First-principles data

| compound | symmetry | method | remark | result |
|---|---|---|---|---|
| Zr3Mo3C4 | C2 | hybrid DFT (HSE06) | - | cell volume (Z = 2) 262.1 Å³ |
| Ta2CoC | P63/mmc | DFT (r2SCAN) | - | unit-cell volume (8 atoms) 106.6 Å³ |
| V5Mn6Si | Cmmm, No. 65 | MACE-MPA-0 (machine-learned potential) | - | conventional cell volume (Z = 2) 282.9 Å³ |
| Ga4N2PAs | Pmm2 | vdW-DF-cx | doubtful: it relaxed to a cell whose proportions differ from the given one's by over 8% | volume of the unit cell 153.8 Å³; number of atoms in the cell 8 |
| fcc In | - | DFT-LDA | - | volume of the conventional unit cell (4 atoms) 99.49 Å³; volume per atom 24.87 Å³ |
| Ba2MgH6 | P-3m1 | DFT (r2SCAN) | - | unit cell volume (Z = 1) 126.9 Å³ |
| Ti4NiPt3Ge4 | P-43m | DFT (PBEsol) | - | conventional cell volume 199.5 Å³; number of formula units Z 1; volume per atom 16.62 Å³ |
| Eu2O2(SO4) | C2/c, No. 15 | r2SCANh | - | unit cell volume (Z = 4) 443.9 Å³ |
| MoNbSi2 | R-3m, No. 166 | DFT (r2SCAN) | - | unit-cell volume (hexagonal axes, 12 atoms) 194.4 Å³ |
| Pd3Ni5Ge2Si2 | P3m1 | PET-OMat-S (machine-learned potential) | - | volume of the conventional unit cell 156.7 Å³; number of atoms in the cell 12 |
| BaCr2B2O7 | C2, No. 5 | PBE+U | - | volume of the conventional unit cell 382.3 Å³; number of atoms in the cell 24; volume per atom 15.93 Å³ |
| KNO3 | R3m, No. 160 | DFT (PBEsol) | - | volume of the unit cell (hexagonal axes, 15 atoms) 228.3 Å³ |
| CaTi2O4 | Cmcm, No. 63 | DFT (PBEsol) | - | volume of the unit cell 294.3 Å³; number of formula units Z 4 |
| Sr2CuSb | I4/mmm | DFT-LDA | - | unit cell volume (8 atoms) 221.2 Å³ |
| Mg3ZnO4 | Pm-3m, No. 221 | SevenNet-l3i5 (machine-learned potential) | - | volume of the conventional unit cell 78.33 Å³; number of formula units Z 1; volume per atom 9.791 Å³ |
| ZnSi | R-3m, No. 166 | DFT (r2SCAN) | - | cell volume V (hexagonal axes, Z = 6) 174.6 Å³ |
| YRu2 | Fd-3m | DFT (PBE) | - | cell volume V (Z = 8) 429.6 Å³ |
| Mg3Cd4S5Se2 | R3m | DFT (r2SCAN) | - | cell volume V (hexagonal axes, Z = 3) 1060 Å³ |
| Ba2Li6In | P-3m1, No. 164 | PET-OMat-S (machine-learned potential) | - | volume of the unit cell 258.9 Å³; number of formula units Z 1 |
| NiAg2Zn | P4/mmm, No. 123 | AM05 | - | cell volume 56.62 Å³; number of formula units Z 1 |
| Li5NiNb6O18 | P3, No. 143 | DFT (r2SCAN) | - | conventional cell volume 318.9 Å³; number of atoms in the cell 30 |
| ordered Ga0.5Al0.5BP2 | Pm, No. 6 | DFT (r2SCAN) | - | volume of the conventional unit cell (8 atoms) 127.5 Å³ |
| Cu2MgO4 | I4_1/amd, No. 141 | r2SCAN+U | - | cell volume V 313.0 Å³; number of formula units Z 4; volume per atom 11.18 Å³ |
| Co2CuPtRu2Si6 | Pm, No. 6 | DFT (r2SCAN) | - | volume of the conventional unit cell 167.3 Å³; number of formula units Z 1; volume per atom 13.94 Å³ |
| fcc Tc | - | MACE-MPA-0 (machine-learned potential) | - | unit cell volume 58.76 Å³; number of atoms in the cell 4; volume per atom 14.69 Å³ |
| CaMoO3 | P-1, No. 2 | r2SCAN+U | - | cell volume (Z = 4) 240.8 Å³; volume per atom 12.04 Å³ |
| FeNi2 | Cmmm, No. 65 | SevenNet-0 (machine-learned potential) | - | conventional cell volume 133.1 Å³; number of atoms in the cell 12 |
| Hf6AlSiC4 | P-6m2, No. 187 | WC | - | unit-cell volume (12 atoms) 176.3 Å³ |
| Be4CdSe2Te3 | R3m | DFT (PBEsol) | - | unit-cell volume (hexagonal axes) 664.4 Å³; number of atoms in the cell 30 |
| NiMo2 | Fm-3m, No. 225 | DFT (PBE) | - | cell volume 190.1 Å³; number of formula units Z 4 |
| rock salt HfC | Fm-3m, No. 225 | DFT-LDA | - | volume of the conventional unit cell 95.93 Å³; number of atoms in the cell 8 |
| In6AlN7 | I-4m2, No. 119 | DFT-LDA | - | conventional cell volume (28 atoms) 401.2 Å³ |